[r²SCAN+rVV10] trigonal thallium cadmium indium bromide (TlCdInBr6) [P312]: unit cell volume (9 atoms) = 302.9 Å³
[r2SCAN] tetragonal Cr-Rh-Au compound CrRhAu [P4/nmm] (remark: not the ground state; doubtful): cell volume = 85.90 Å³, number of atoms in the cell = 6
[PET-MAD-S 1.6+D3(BJ) (machine-learned potential)] monoclinic titanium zirconium oxide (TiZrO4) [P21]: cell volume V = 127.4 Å³, number of formula units Z = 2
[HSE06] monoclinic CaMgAl2Sn2N6 [Cm]: volume of the unit cell (24 atoms) = 318.7 Å³
[PBE] 4H-metallic silver: unit cell volume = 71.94 Å³, number of atoms in the cell = 4
[r2SCAN] Cs4RbCuO2Se [P4/mmm]: cell volume = 316.5 Å³, number of atoms in the cell = 9, volume per atom = 35.17 Å³
[PBEsol] α-ditantalum carbide: unit cell volume (3 atoms) = 40.91 Å³
[PBEsol+D3(BJ)] tetragonal copper calcium gallium selenide (CuCa2GaSe4) [I-42m]: conventional cell volume (16 atoms) = 424.7 Å³, volume per atom = 26.54 Å³